HSE06 with spin–orbit coupling run on CaZn7O8 in No. 156, electrons finished: peak τ-scaled power factor σS²/τ at 300 K = 2.1 ×10¹⁰ W/(m K² s), peak τ-scaled power factor σS²/τ at 600 K = 5.9 ×10¹⁰ W/(m K² s), peak τ-scaled power factor σS²/τ at 900 K = 11 ×10¹⁰ W/(m K² s)